- Zn$_4$Mg$_4$S$_7$Se (space group P3m1, no. 156), +1.5% biaxial strain in the (10-10) plane: r²SCAN energy relative to the unstrained structure 3.194 meV per atom, average in-plane stress (σ$_{xx}$ + σ$_{yy}$)/2 (tensile > 0) 1.665 GPa
- AlInPSb (space group Pmm2, no. 25), -1% biaxial strain in the (001) plane: GGA-PBEsol energy relative to the unstrained structure 1.583 meV per atom, average in-plane stress (σ$_{xx}$ + σ$_{yy}$)/2 (tensile > 0) -0.882 GPa
- Al$_4$Cu$_5$Pt (space group P3m1, no. 156), -1.2% biaxial strain in the (0001) plane: SevenNet-l3i5 (machine-learned potential) energy relative to the unstrained structure 2.952 meV per atom, average in-plane stress (σ$_{xx}$ + σ$_{yy}$)/2 (tensile > 0) -2.966 GPa
- SC16 gallium arsenide (space group Pa-3, no. 205), -1.5% uniaxial strain along [111]: HSE energy relative to the unstrained structure 1.964 meV per atom, σ$_{uniaxial}$ (tensile > 0) -1.926 GPa
- RhAgRb$_2$H$_6$ (space group P-3m1, no. 164), -1.5% biaxial strain in the (0001) plane: PET-MAD-S 1.6 (machine-learned potential) energy relative to the unstrained structure 1.199 meV per atom, average in-plane stress (σ$_{xx}$ + σ$_{yy}$)/2 (tensile > 0) -0.804 GPa
- In$_2$NP (space group P3m1, no. 156), -0.75% biaxial strain in the (0001) plane: HSEsol energy relative to the unstrained structure 1.114 meV per atom, average in-plane stress (σ$_{xx}$ + σ$_{yy}$)/2 (tensile > 0) -1.236 GPa
- beta-TaNO, +2.25% shear strain between [001] and [010]: r2SCAN+rVV10 energy relative to the unstrained structure 1.979 meV per atom, τ 2.653 GPa
- Cd₅SSeTe₃ (space group Cm), +4.5% biaxial strain in (001), no Poisson relaxation: Stillinger-Weber (force field) energy relative to the unstrained structure 39.76 meV per atom, average in-plane stress (σ$_{xx}$ + σ$_{yy}$)/2 (tensile > 0) 4.262 GPa
- CdZnSe2 (space group P3m1), -3.6% biaxial strain in the (0001) plane, other dimensions held: GGA-PBEsol energy relative to the unstrained structure 29.02 meV per atom, average in-plane stress (σ$_{xx}$ + σ$_{yy}$)/2 (tensile > 0) -5.270 GPa
- Na2H11PO8 (space group Pmn21), -1.5% uniaxial strain along [100]: PET-OMat-S+D3(BJ) (machine-learned potential) energy relative to the unstrained structure 0.271 meV per atom, σ$_{uniaxial}$ (tensile > 0) -0.648 GPa
- SnSi$_3$ (space group Cm, no. 8), +3% biaxial strain in the (001) plane: DFT-LDA energy relative to the unstrained structure 19.28 meV per atom, average in-plane stress (σ$_{xx}$ + σ$_{yy}$)/2 (tensile > 0) 4.416 GPa
- Ta2Si3C4Ge (space group I-4m2), -1.5% biaxial strain in the (110) plane: PET-OMat-S (machine-learned potential) energy relative to the unstrained structure 2.997 meV per atom, average in-plane stress (σ$_{xx}$ + σ$_{yy}$)/2 (tensile > 0) -2.391 GPa
- Cd$_2$SiS$_4$ (space group I-42m, no. 121), +3% uniaxial strain along [100]: GGA-PBEsol energy relative to the unstrained structure 1.996 meV per atom, σ$_{uniaxial}$ (tensile > 0) 0.916 GPa
- M'-LuTaO4 (space group P2/c), -1.5% biaxial strain in the (010) plane: PET-MAD-S 1.6+D3(BJ) (machine-learned potential) energy relative to the unstrained structure 6.153 meV per atom, average in-plane stress (σ$_{xx}$ + σ$_{yy}$)/2 (tensile > 0) -5.747 GPa
- Ag$_2$GeSTe$_2$ (space group Cmc2$_1$, no. 36), +1.6% uniaxial strain along [100], other dimensions held: PET-OMAD-S+D3(BJ) (machine-learned potential) energy relative to the unstrained structure 1.011 meV per atom, σ$_{uniaxial}$ (tensile > 0) 0.728 GPa
- Mg$_6$Si$_2$NF (space group Fm-3m, no. 225), -1.6% biaxial strain in the (111) plane: TPSS energy relative to the unstrained structure 3.973 meV per atom, average in-plane stress (σ$_{xx}$ + σ$_{yy}$)/2 (tensile > 0) -2.500 GPa
- Zr$_5$BSn$_3$ (space group P6$_3$/mcm, no. 193), +1% uniaxial strain along [1-100], other dimensions held: PET-OMat-S (machine-learned potential) energy relative to the unstrained structure 1.327 meV per atom, σ$_{uniaxial}$ (tensile > 0) 2.060 GPa
- In8As7Sb (space group P-4m2), +3.6% biaxial strain in the (001) plane, other dimensions held: GGA-PBEsol energy relative to the unstrained structure 25.02 meV per atom, average in-plane stress (σ$_{xx}$ + σ$_{yy}$)/2 (tensile > 0) 3.572 GPa
- rock-salt tin selenide (space group Fm-3m, no. 225), +1.5% biaxial strain in the (111) plane: GGA-PBEsol energy relative to the unstrained structure 2.750 meV per atom, average in-plane stress (σ$_{xx}$ + σ$_{yy}$)/2 (tensile > 0) 1.128 GPa
- Mg5SSeTe3 (space group R3m), -1.6% uniaxial strain along [0001]: GGA-PBEsol energy relative to the unstrained structure 1.212 meV per atom, σ$_{uniaxial}$ (tensile > 0) -0.813 GPa
- Al$_6$BAs$_7$ (space group R3m, no. 160), +0.75% biaxial strain in the (0001) plane: GGA-PBEsol energy relative to the unstrained structure 1.180 meV per atom, average in-plane stress (σ$_{xx}$ + σ$_{yy}$)/2 (tensile > 0) 1.160 GPa
- SnGe$_4$SSe$_4$ (space group R3m, no. 160), -3% uniaxial strain along [0001], other dimensions held: r²SCAN energy relative to the unstrained structure 1.802 meV per atom, σ$_{uniaxial}$ (tensile > 0) -0.883 GPa
- CdMgS2 (space group Pmn21), -1.2% uniaxial strain along [001]: r²SCAN energy relative to the unstrained structure 0.305 meV per atom, σ$_{uniaxial}$ (tensile > 0) -0.332 GPa
- Co$_7$Rh (space group Fm-3m, no. 225), +4.5% biaxial strain in the (001) plane, other dimensions held: GGA-PBEsol energy relative to the unstrained structure 62.44 meV per atom, average in-plane stress (σ$_{xx}$ + σ$_{yy}$)/2 (tensile > 0) 18.50 GPa